Calculated properties

BaBr2 (Pca21) by at 0 K, r2SCAN → largest component of the clamped Pockels tensor 5.10 pm/V, maximum clamped electro-optic figure of merit n³r 26.9 pm/V, maximum clamped n³r/ε (ε along the applied field) 2.99 pm/V
NaSrSbF6 (P3) by at 0 K, r2SCAN → largest component of the clamped Pockels tensor 6.05 pm/V, clamped (n³r)_max 24.4 pm/V, maximum clamped n³r/ε (ε along the applied field) 1.96 pm/V
orthorhombic potassium aluminum hydride (Cmcm) by at 0 K, the Pockels tensor → largest component of the clamped Pockels tensor 0.00 pm/V, constant-strain n³r normalised by the permittivity along the field for the most favourable direction 0.00 pm/V, maximum clamped electro-optic figure of merit n³r 0.00 pm/V
NaZnNb3O9 (R-3) by at 0 K, the Pockels tensor → largest component of the clamped Pockels tensor 0.00 pm/V, maximum clamped n³r/ε (ε along the applied field) 0.00 pm/V, clamped (n³r)_max 0.0 pm/V
trigonal cesium hydroxide (P3m1) by at 0 K, r2SCAN → largest component of the clamped Pockels tensor 12.79 pm/V, maximum clamped electro-optic figure of merit n³r 48.6 pm/V, constant-strain n³r normalised by the permittivity along the field for the most favourable direction 2.85 pm/V
BaAlH5 (Pna21) by at 0 K, r2SCAN → largest component of the clamped Pockels tensor 0.73 pm/V, maximum clamped electro-optic figure of merit n³r 6.7 pm/V, constant-strain n³r normalised by the permittivity along the field for the most favourable direction 0.48 pm/V
NbSbO4 (Cc) by at 0 K, r2SCAN → largest component of the clamped Pockels tensor 31.47 pm/V, clamped (n³r)_max 431.7 pm/V, maximum clamped n³r/ε (ε along the applied field) 11.59 pm/V
PbSnO3 (R3c) by at 0 K, PBE → largest component of the clamped Pockels tensor 8.89 pm/V, maximum clamped electro-optic figure of merit n³r 135.4 pm/V, maximum clamped n³r/ε (ε along the applied field) 3.06 pm/V